Computed values

AlLuO7Si2 (C2, No. 5) | DFT (PBEsol) | unit cell volume (22 atoms): 237.6 Å³
Fe2GaMn (Fm-3m, No. 225) | BEEF-vdW | unit cell volume: 197.6 Å³ | number of formula units Z: 4
NbWMo2Si2Ge6 (Imm2) | r2SCAN-L | unit cell volume: 363.4 Å³ | number of atoms in the cell: 24
CaGe2Pd2 (I4/mmm, No. 139) | MACE-MPA-0 (machine-learned potential) | unit cell volume (10 atoms): 192.3 Å³
Au7KRb2 (P-3m1, No. 164) | DFT (r2SCAN) | unit cell volume (Z = 2): 526.8 Å³
CoNi2Pd (R3m, No. 160) | DFT (r2SCAN) | unit cell volume (hexagonal axes, 12 atoms): 142.3 Å³
AlB2-type manganese diboride | DFT (r2SCAN) (remark: not the ground state) | unit cell volume: 23.99 Å³ | number of atoms in the cell: 3 | volume per atom: 7.998 Å³
Nb2W3 (I4/mmm, No. 139) | SevenNet-0 (machine-learned potential) | unit cell volume: 169.4 Å³ | number of atoms in the cell: 10
MgScSnZr5 (Amm2, No. 38) | HISS | unit cell volume: 360.9 Å³ | number of formula units Z: 2 | volume per atom: 22.56 Å³
GeNiRh3 (Cmcm, No. 63) | DFT (r2SCAN) | unit cell volume (Z = 4): 262.8 Å³ | volume per atom: 13.14 Å³
TiRuFeAl (I-4m2) | DFT (r2SCAN) | unit cell volume: 105.8 Å³ | number of atoms in the cell: 8
HfS2SnTe2 (Pm, No. 6) | PBE+D3(BJ) | unit cell volume (Z = 1): 162.4 Å³ | volume per atom: 27.06 Å³
Al10TaTi (P312, No. 149) | DFT (PBEsol) | unit cell volume (Z = 1): 192.2 Å³
InHgBi2P2 (Pm) | DFT (r2SCAN) | unit cell volume: 154.6 Å³ | number of atoms in the cell: 6
Mg4PoSe3 (P-3m1, No. 164) | DFT (r2SCAN) | unit cell volume: 540.5 Å³ | number of atoms in the cell: 24 | volume per atom: 22.52 Å³
V4AlSe8 (F-43m) | DFT (PBEsol) | unit cell volume (52 atoms): 1015 Å³